Within PBEsol+DMFT, HfMoSe3Te in P3m1, no. 156 is found to have an electronic heat capacity coefficient γ of 2.976 mJ/(mol K²).
Sc3Hf3MnTe2 in P-62m was studied in PBEsol+DMFT, where its electronic heat capacity coefficient γ equals 30.483 mJ/(mol K²).
Within PBEsol+DMFT, TiTa2Si2 in P4/mbm is found to have an electronic heat capacity coefficient γ of 3.015 mJ/(mol K²).
Au2NiSn in R3m, no. 160 (shear strain of +1.8% between the [1-100] and [0001] directions) was studied in PBEsol+DMFT, where its electronic heat capacity coefficient γ equals 7.020 mJ/(mol K²).